Computed values

Q: What does r²SCAN give for BaMg2Zn9 [R-3m, no. 166]?
A: The cell volume (hexagonal axes, Z = 3) is 638.6 Å³.

Q: What does HISS give for CdIn4Sb4S [R3m]?
A: The cell volume (hexagonal axes) is 979.7 Å³ and the number of atoms in the cell is 30.

Task: estimate the r2SCAN+rVV10 result for GeSiB5 [C2/m, no. 12].
Answer: cell volume (Z = 8) 600.9 Å³ and volume per atom 10.73 Å³

Task: estimate the r²SCAN result for rutile niobium(IV) oxide [P4_2/mnm, no. 136].
Answer: cell volume 70.67 Å³ and number of atoms in the cell 6

Task: estimate the HSE result for monoclinic zirconium(IV) molybdate [C2/c, no. 15].
Answer: cell volume (Z = 4) 576.4 Å³ and volume per atom 13.10 Å³

Q: What does HSE give for Hf2ON2 [P1, no. 1]?
A: The cell volume (40 atoms) is 508.0 Å³ and the volume per atom is 12.70 Å³.

Q: What does GGA-PBEsol give for MgCd4HgSe4S2 [Cm, no. 8]?
A: The cell volume is 644.1 Å³, the number of atoms in the cell is 24 and the volume per atom is 26.84 Å³.

Task: estimate the GGA-PBEsol result for cubic perovskite barium ruthenium trioxide.
Answer: cell volume (Z = 1) 63.33 Å³ and volume per atom 12.67 Å³

Q: What does MACE-MPA-0 (machine-learned potential) give for Mo3Cu [Cmmm, no. 65]?
A: The cell volume (8 atoms) is 120.9 Å³ and the volume per atom is 15.11 Å³.

Q: What does r²SCAN give for Lu6NiPdSn [Immm, no. 71]?
A: The cell volume is 862.9 Å³, the number of formula units Z is 4 and the volume per atom is 23.97 Å³.

Q: What does HISS give for TaV2Mn [Immm, no. 71]?
A: The cell volume is 108.5 Å³, the number of atoms in the cell is 8 and the volume per atom is 13.57 Å³.

Task: estimate the HSE result for Hf3Fe2Ni [I4/mmm, no. 139].
Answer: cell volume (Z = 4) 373.8 Å³

Task: estimate the HSE06+D3 result for Y12In11GaS36 [Pm, no. 6].
Answer: cell volume (Z = 1) 1558 Å³

Q: What does PET-OMat-S (machine-learned potential) give for Ta2NiAl3 [P63/mmc]?
A: The cell volume (Z = 2) is 177.3 Å³ and the volume per atom is 14.78 Å³.

Task: estimate the GGA-PBEsol result for LaY5AsP5 [P1, no. 1].
Answer: cell volume (Z = 1) 276.5 Å³ and volume per atom 23.04 Å³

Q: What does r²SCAN give for Ta3VB8 [Fmmm, no. 69]?
A: The cell volume is 425.8 Å³ and the number of formula units Z is 4.